With DFT-r2SCAN, we obtain for Ba₂O₉SrTi₃ (Cmm2) (remark: has imaginary modes) a phonon ω_min (imaginary modes negative) of -111 1/cm and a high-frequency edge of the phonon DOS of 798 1/cm.

Calculations on Na5AuP2 (P63/mmc) with DFT-r2SCAN (remark: has imaginary modes) yield a phonon ω_min (imaginary modes negative) of -29 1/cm and a high-frequency edge of the phonon DOS of 353 1/cm.

With r²SCAN+rVV10, we obtain for BaMnSe₃ (C2/c) (remark: has imaginary modes) a phonon ω_min (imaginary modes negative) of -15 1/cm.

With DFT-r2SCAN, we obtain for BiCaGaO₅ (C2/c) (remark: has imaginary modes) a phonon ω_min (imaginary modes negative) of -65 1/cm and a high-frequency edge of the phonon DOS of 741 1/cm.